{"formula": "La2GeS5", "sg": "P21/c", "xc": "r2SCAN", "electron effective mass m* [m_e]": 2.10}
{"formula": "AgTa3O8", "sg": "#14", "xc": "r2SCAN", "energy above hull (E_hull) [meV/atom]": 14, "crystal binding energy relative to isolated atoms [eV/atom]": 6.85, "crystal density [g/cm^3]": 8.64, "ΔHf (incl. SOC) [eV/atom]": -2.722}
{"formula": "ordered InSe0.5S0.5", "sg": "#160", "xc": "LDA", "electron effective mass m* [m_e]": 0.09}
{"formula": "C15H17ClN2", "sg": "#2", "xc": "r2SCAN+rVV10", "calculated E_gap [eV]": 3.59}
{"formula": "Sr4PBiSe", "sg": "I4mm", "xc": "PBEsol", "remark": "doubtful: the gap is so narrow that the bands may be inverted", "hole effective mass (harmonic mean over directions) [m_e]": 0.401}
{"formula": "CaLaCuZn", "sg": "#216", "xc": "r2SCAN", "mean Bader effective charge QB of Ca [e]": 1.30, "mean Bader effective charge QB of La [e]": 1.16, "mean Bader effective charge QB of Cu [e]": -1.28, "mean Bader effective charge QB of Zn [e]": -1.19}
{"formula": "CaPtGaSn", "sg": "Cmc21", "xc": "r2SCAN", "Ga quadrupolar coupling magnitude [MHz]": 31.1, "Ga NQR frequency ν_NQR (highest line) [MHz]": 15.5, "principal EFG component Vzz at the Sn site [×10²¹ V/m²]": 8.06, "tin electric field gradient (EFG) asymmetry parameter": 0.37}
{"formula": "MgInAlTe4", "sg": "#82", "case": "uniaxial strain ε = +2% along [100]", "xc": "LDA", "calculated Eg (direct) [eV]": 1.432}